Calculated properties

## rhombohedral yttrium silver selenide Y2AgSe (space group R-3m)
r2SCAN+rVV10 results
⟨q_Bader⟩(Y): 1.70 e
⟨q_Bader⟩(Ag): -1.80 e
⟨q_Bader⟩(Se): -1.59 e

## monoclinic zinc nickel oxide Zn5NiO6 (space group C2/m)
PBEsol results
ΔHf: -1.22 eV per atom

## non-crystalline AlN, Ag_{i}
HSE06 results
remark: this method missed its lab check in oxides; a learned potential made the glass; only 3 of 6 sites gave a value
σ[ε_vert(0→+1) − E_VBM] over sites: 0.59 eV
σ[ε_vert(0→-1) − E_VBM] over sites: 0.57 eV
σ[ε_vert(-1→0) − E_VBM] over sites: 0.51 eV

## GdIrGe (space group Pnma)
r2SCAN results
⟨q_Bader⟩(Gd): 1.56 e
⟨q_Bader⟩(Ir): -1.36 e
⟨q_Bader⟩(Ge): -0.20 e

## monoclinic InGa2Al3As4Sb2 (space group Cm)
r2SCAN results
average distance from Sb to its 4 nearest neighbors: 2.642 Å

## orthorhombic KCO2H (space group Cmcm)
G0W0+BSE results
binding energy of the first direct exciton: 3.739 eV
refractive index n at 589 nm with electron-hole interaction: 1.506

## monoclinic Au8Sn2Bi intermetallic (space group C2/m)
r2SCAN results
V/N: 20.9 Å³/atom

## Pu2PCl2 (space group R-3m)
r2SCAN+rVV10 results
magnitude of ms(Pu) with SOC: 4.66 μ_B

## monoclinic silver niobium oxide Ag2Nb4O11 (space group Cc)
r2SCAN results
electron polaron coupling constant α: 3.78
Eb (electron polaron): 261 meV
averaged LO-phonon energy ELO: 66 meV

## non-crystalline LaAlO3, Cl_{O}, mean over sites
HSE06 results
remark: this method failed its lab check; a learned potential made the glass; the carrier often lies away from the defect
(+/0) defect level above the top of the valence band: 4.70 eV
donor ionization energy (+/0): 0.57 eV
acceptor ionization energy (0/-): 4.54 eV
(0/-) defect level below the bottom of the conduction band: 0.72 eV
(+/-) defect level above the top of the valence band: 4.62 eV
(+/-) defect level below the bottom of the conduction band: 0.65 eV

## orthorhombic magnesium zinc telluride MgZnTe3 (space group Pnma)
HSE06 results
computed Eg^dir: 1.97 eV

## orthorhombic niobium iron boride NbFeB2 (space group Pnma), double counting: fixed, bands: pbesol, kelvin: 600
PBEsol+DMFT at 600 K with a fixed double counting, paramagnetic results
DMFT gap in the paramagnetic phase: 0.0 eV
DMFT mass enhancement 1/Z: 1.87
Sommerfeld parameter γ per f.u. in dynamical mean-field theory (DMFT): 15.7 mJ/(mol K²)
max. long-lived local moment mz (DMFT, PM phase): 0.66 μ_B
maximum DMFT instantaneous local moment √⟨m_z²⟩: 1.82 μ_B

## hexagonal ZnGaAl2 intermetallic (space group P63/mmc)
r2SCAN results
optical dielectric constant (real part, 633 nm): -56
imaginary part of the dielectric constant at a wavelength of 633 nm: 26

## monoclinic ordered WSe0.5S1.5 (space group Pm), negative charge carriers (e⁻)
r2SCAN + SOC results
remark: The undoped crystal's own electrons and holes change the coefficient by 10 μV/K or more up to 10¹⁸ per cm³ at 900 K, and the second set's often at heavier doping and lower temperature too. Those values hang on the gap, and on giving electrons and holes the same relaxation time. r2SCAN usually makes a gap too narrow. HSE06 gives these bands a gap of 1.39 eV
maximum S²σ/τ at room temperature for abs(S) ≥ 100 μV/K: 9.5 ×10¹⁰ W/(m K² s)

## orthorhombic CaRuZn intermetallic (space group Imma)
r2SCAN results
ΔHf: -0.19 eV per atom

## orthorhombic Ti2MoGa3 intermetallic (space group Cmmm)
r2SCAN results
stiffness coefficient c11: 249 GPa
stiffness coefficient c12: 56.6 GPa
stiffness coefficient c13: 146 GPa
stiffness coefficient c22: 280 GPa
stiffness coefficient c23: 83.2 GPa
stiffness coefficient c33: 212 GPa

## orthorhombic Co2CuAl3 intermetallic (space group Cmmm)
mBEEF results
DOS near EF (about ±0.2 eV): 0.548 states/eV per atom

## Al3BC (space group P63/mmc)
r2SCAN results
incompressibility: 153 GPa

## cubic Fe2CrAl intermetallic (space group F-43m), (111) slab
r2SCAN results
surface energy: 2.36 J/m^2

## monoclinic Hf3TiN4Br4 (space group Pm)
rVV10 results
ΔHf: -1.74 eV per atom

## chalcopyrite ZnSnP2 (space group I-42d), (110) surface, ending in P over ZnSn, from the bulk band edges
r2SCAN results
E_vac − E_CBM: 4.10 eV
experimental value: ZnSnP2 (chalcopyrite, I-42d): surface electron affinity = 4.25 eV

## monoclinic AlP3O9 (aluminum metaphosphate) (space group Cc)
r2SCAN results
computed band gap: 6.62 eV

## hexagonal neptunium beryllium phosphide NpBeP (space group P63/mmc)
r2SCAN results
first-neighbor distance r(Be–P): 2.14 Å
first-neighbor distance r(Np–Be): 2.99 Å

## trigonal calcium copper silver arsenide CaCu2AgAs2 (space group P-3m1)
r2SCAN results
wavelength at the reflectance minimum: 600 nm
reflectivity at the bottom of the spectral dip: 30 %